{"formula": "SrCrF₅", "sg": "P2₁2₁2₁, no. 19", "xc": "r²SCAN+U", "single-crystal elastic constant C11 [GPa]": 43.6, "single-crystal elastic constant C12 [GPa]": 24.3, "single-crystal elastic constant C13 [GPa]": 31.3, "single-crystal elastic constant C22 [GPa]": 50.5, "single-crystal elastic constant C23 [GPa]": 38.2, "single-crystal elastic constant C33 [GPa]": 93.1}
{"formula": "Mg₄In₄Sn₅", "sg": "I4/m, no. 87", "xc": "r2SCAN", "unscreened intraband plasma energy [eV]": 6.30, "smallest principal Drude plasma energy ħω_p [eV]": 6.12, "lowest bulk plasmon energy [eV]": 12.30, "−ε′/ε″ (633 nm)": 1.6, "solar absorptance αs (opaque) [%]": 14, "luminous transmittance of a 10 nm thick film [%]": 13}
{"formula": "Rb₃TlV₂O₈", "sg": "P3̄m1, no. 164", "xc": "r²SCAN with spin–orbit coupling", "spin-orbit-induced spin splitting in the valence band [meV]": 0.00, "k-linear spin-splitting coefficient of the valence band [eV Å]": 0.00, "conduction-band spin splitting Δc [meV]": 0.00, "conduction band spin splitting parameter αc [eV Å]": 0.00}
{"formula": "CaMg₂Sb₂", "sg": "P3̄m1, no. 164", "xc": "r²SCAN+rVV10", "elastic shear modulus [GPa]": 30.2, "E-modulus [GPa]": 74.0, "negative ratio of transverse to axial strain": 0.22, "mass density [g/cc]": 3.92, "bulk modulus (K) [GPa]": 44.4, "elastic anisotropy (universal index)": 0.09, "experimental value": "density = 3.95 g/cm³ (Al2CaSi2 type, direct density measurement)"}
{"formula": "Sr₂VF₆", "sg": "P2₁/c, no. 14", "xc": "r²SCAN+U", "Weiss constant θ [K]": 0.12}
{"formula": "Sr₅Rh₂Sb", "sg": "I4/mcm, no. 140", "xc": "r2SCAN", "calculated E_gap [eV]": 0.0}
{"formula": "Hf3Zr2S6Se4", "sg": "P3m1", "case": "at 0.5 GPa", "xc": "r²SCAN+D3(BJ)", "volume [Å^3/atom]": 23}
{"formula": "VW₄CN₄", "sg": "P3m1, no. 156", "case": "As on the N site (site 4 of 4), 1 out of 16", "xc": "optB88-vdW", "density of electronic states g(E) within roughly 0.4 eV on either side of the Fermi level [states/eV per atom]": 0.355}
{"formula": "rhombohedral Bi₂Se₃ (0001) covered by rhombohedral BiI₃ (0001)", "xc": "r²SCAN+rVV10", "interface separation energy [J/m2]": 0.252, "minimum interfacial distance [angstrom]": 3.84, "interfacial dipole [eV]": -0.153}
{"formula": "C₇H₈N₄Te", "sg": "P2₁, no. 4", "xc": "MACE-MPA-0+D3(BJ) (machine-learned potential)", "volume [Å^3/atom]": 11}
{"formula": "Cr3Sn2Se8", "sg": "C2/m", "case": "at 600 K", "xc": "r2SCAN", "median phonon MFP for thermal transport [nm]": 18, "median velocity of the phonons responsible for heat conduction [km s⁻¹]": 2.0, "τ_median of heat-conducting phonons [ps]": 8.3}
{"formula": "YAu2In", "sg": "P63/mmc", "xc": "r2SCAN", "NN Au–Au separation [angstrom]": 2.85, "Au–In nearest-neighbor distance [angstrom]": 2.85, "Y–Au nearest-neighbor distance [angstrom]": 3.07}
{"formula": "Na₂C₃O₂", "sg": "C2/c, no. 15", "xc": "r2SCAN", "energy above hull (E_hull) [meV per atom]": 327, "cohesive energy Ec [eV/atom]": 5.15, "mass density [g/cc]": 2.03}
{"formula": "CsB₂NbO₆", "sg": "R3̄m, no. 166", "xc": "MACE-MPA-0 (machine-learned potential)", "remark": "without LO-TO splitting", "maximum zone-center phonon frequency (no LO-TO splitting) [cm⁻¹]": 1165}
{"formula": "Li₈La₇Ge₁₀", "sg": "Cmmm, no. 65", "xc": "r2SCAN", "ε2 at 3 eV excluding the intraband (Drude) term": 16, "ε2 at 5 eV excluding the intraband (Drude) term": 9.1}
{"formula": "KYCu₂O₄", "sg": "P4/mmm, no. 123", "xc": "r2SCAN", "one-dimensional rms displacement of K atoms at 298 K [angstrom]": 0.104, "one-dimensional rms displacement of Y atoms at 298 K [angstrom]": 0.070, "one-dimensional rms displacement of Cu atoms at 298 K [angstrom]": 0.070, "one-dimensional rms displacement of O atoms at 298 K [angstrom]": 0.084}
{"formula": "Cd₄SnGeO₈", "sg": "C2/m, no. 12", "case": "+1.5% biaxial strain parallel to (010)", "xc": "PBEsol", "lowest q = 0 optical phonon frequency ν_opt (minus sign if imaginary) [cm⁻¹]": 54.68}
{"formula": "NbSn2 on 6H-SiC(000-1)", "xc": "r²SCAN with HSE06 band edges", "remark": "this method failed its lab check", "φBn [eV]": 1.94, "φBp [eV]": 0.97}
{"formula": "zinc-blende InP", "sg": "F-43m", "xc": "r²SCANh", "calculated E_gap [eV]": 1.5, "experimental value": "band gap = 1.35 eV (cubic (-43m))"}
{"formula": "PbGa₂UBr₈", "sg": "P2/m, no. 10", "xc": "HSE06", "largest unsigned sphere-projected magnetic moment among uranium sites [μB]": 1.94}
{"formula": "Ti₂As", "sg": "P31m, no. 157", "case": "neutral vacant As site (site 2 of 2), 54 atoms per supercell", "xc": "rev-vdW-DF2", "density of electronic states g(E) within roughly 0.4 eV on either side of the Fermi level [states/eV per atom]": 0.870}
{"formula": "Sn₄SiGe₃", "sg": "Pmm2, no. 25", "xc": "HSEsol", "volume [Å^3/atom]": 27}
{"formula": "SrCa4Ni5B5N5", "sg": "P4/n", "xc": "r²SCAN+rVV10", "magnetic moment per atom [μ_B/atom]": 0.0}
{"formula": "ZrSn₂S₄Se₂", "sg": "Cm, no. 8", "case": "under uniaxial strain of +0.8% in the [010] direction", "xc": "r²SCAN+D3(BJ)", "strain energy Es [meV per atom]": 0.547, "stress along the uniaxial loading direction (positive for tension) [GPa]": 0.925}